Computed values

Crystal  Symmetry  System  Functional  Remark  Magnetic moment [μB per atom]
Fr4CuSb2Cl12  C2/m  -  r2SCAN+rVV10  -  0.0
ilmenite-type ZnSnO3  R-3  -  DFT (r2SCAN)  -  0.0
Hf3CoSi3  C2/m  -  DFT (r2SCAN)  -  0.0
MnFe3Ni12  P4/mmm  keeping the MnPd3Ni12 lattice  hybrid DFT (HSE06)  -  1.5
Gd2VO4(AsO4)  I-4m2  -  DFT (r2SCAN)  the magnetic order is undecided  0.0
ZrFeC  P-62m  -  DFT (r2SCAN)  -  0.0
NiPdF4  P-42_1m  -  r2SCAN+U  -  0.0
Sr2GaIrO6  C2/m  -  DFT (r2SCAN)  -  0.0
MnFe2Pt2Ni5  P4/mmm  -1% uniaxial strain along [100]  DFT-PBEsol  -  1.2
Pd3Te  I-4  -  DFT (r2SCAN)  -  0.0
Fe5Pt4Ni4  I4/m  at a pressure of 8 GPa  BEEF-vdW  -  1.3
Ba2Ta2O7  Cmcm  -  hybrid DFT (HSE06)  -  0.0
Ca7Ge3P2  Cmmm  -  DFT (r2SCAN)  -  0.0
Mn2Fe  Cmcm  -  DFT (r2SCAN)  -  0.0
CrV2Se6  C2/m  -  r2SCAN+rVV10  -  0.0
Mg7MnO8  P4/mmm  -  TASK  -  0.3
Fe2PdCl8  C2/m  -  r2SCAN+U+rVV10  -  0.0
Ce2Sc3Si4  Pnma  -  DFT (r2SCAN)  -  0.4
La2MgAlO6  R-3  -  DFT (r2SCAN)  -  0.1
CdZn2O3  Imm2  -  DFT (r2SCAN)  -  0.0
Sr3CoTaO7  Fmm2  -  r2SCAN+U  -  0.0
Cr2Mn3Ga  P-3m1  -  DFT (r2SCAN)  -  0.8
CuSe4S2Br2  P-1  -  r2SCAN+rVV10  -  0.0
LaCoRuO6  P312  -  r2SCAN+U  -  0.2
V3O4F2  Pmn2_1  -  r2SCAN+U  -  0.6
K2MgS2  Ibam  -  hybrid DFT (HSE06)  -  0.0
Na4RuN3  Cc  -  DFT (r2SCAN)  -  0.0
Tb5Tl3  I4/mcm  -  DFT (r2SCAN)  4f moments left out  0.1
Bi2Po3  R-3m  -  vdW-DF-cx  -  0.0
Co2Pt2Cu3  C2/m  -  DFT (r2SCAN)  -  0.6
HfTi2SnC  P4/mmm  -  DFT (r2SCAN)  -  0.0
Mn2Co5SiB2  P4/mbm  -  DFT (r2SCAN)  -  1.0